DFT results

With DFT (r2SCAN), we obtain for SrPdPtIn2 [P4/nmm] a states at Fermi level with spin-orbit coupling of 0.47 per eV per atom. With DFT (r2SCAN), we obtain for Ir2B [Fdd2] a states at Fermi level with spin-orbit coupling of 0.80 per eV per atom and a cohesive energy with spin-orbit coupling of 6.42 eV/atom. Calculations on V2IrPd [Pmmn] with DFT (r2SCAN) yield a states at Fermi level with spin-orbit coupling of 0.68 per eV per atom. With DFT (r2SCAN), we obtain for ordered Hf0.25Ti0.75As [P3m1] a states at Fermi level with spin-orbit coupling of 0.43 per eV per atom. Calculations on Hf4Zr3N8 [C2/m] with DFT (r2SCAN) yield a states at Fermi level with spin-orbit coupling of 0.21 per eV per atom and a cohesive energy with spin-orbit coupling of 7.16 eV/atom. With DFT (r2SCAN), we obtain for Ba2PtAu [P2_1/m] a states at Fermi level with spin-orbit coupling of 0.58 per eV per atom. With DFT (r2SCAN), we obtain for MgAu5Zn [P4/mmm] a states at Fermi level with spin-orbit coupling of 0.30 per eV per atom. Calculations on La12Co6Pt [Im-3] with DFT (r2SCAN) yield a states at Fermi level with spin-orbit coupling of 0.87 per eV per atom and a cohesive energy with spin-orbit coupling of 4.24 eV/atom. Calculations on CaScPt [Pnma] with DFT (r2SCAN) yield a states at Fermi level with spin-orbit coupling of 0.83 per eV per atom and a cohesive energy with spin-orbit coupling of 4.68 eV/atom. Calculations on Pd8Sn2Ge [Immm] with DFT (r2SCAN) yield a states at Fermi level with spin-orbit coupling of 0.38 per eV per atom. Calculations on La2Ir3PtP4 [P-4m2] with DFT (r2SCAN) yield a states at Fermi level with spin-orbit coupling of 0.41 per eV per atom and a cohesive energy with spin-orbit coupling of 5.67 eV/atom. With DFT (r2SCAN), we obtain for Sr4CaAu5 [P4/mmm] a states at Fermi level with spin-orbit coupling of 0.63 per eV per atom. Calculations on LaAg2Bi2 [Cmcm] with r2SCAN+rVV10 yield a states at Fermi level with spin-orbit coupling of 0.27 per eV per atom. With DFT (r2SCAN), we obtain for Mg2Pd4InSb [R-3m] a states at Fermi level with spin-orbit coupling of 0.33 per eV per atom. With DFT (r2SCAN), we obtain for YRuIr2B [P4/mmm] a states at Fermi level with spin-orbit coupling of 0.32 per eV per atom and a cohesive energy with spin-orbit coupling of 6.44 eV/atom. Calculations on Hf3C2As [P6_3/mmc] with DFT (r2SCAN) yield a states at Fermi level with spin-orbit coupling of 0.29 per eV per atom.